Calculated properties

Task: estimate the r²SCAN result for Cu2ZnO2 (Pca2_1).
Answer: volume of the unit cell (Z = 16) 975.2 Å³ and volume per atom 12.19 Å³